{"formula": "Li13Sn5", "sg": "P-3m1", "xc": "PET-OMAD-S (machine-learned potential)", "volume of the unit cell [Å³]": 314.3, "number of formula units Z": 1, "volume per atom [Å³]": 17.46}
{"formula": "CaPt2Ga4", "sg": "Pnma", "xc": "r2SCAN", "volume of the conventional unit cell (28 atoms) [Å³]": 490.0}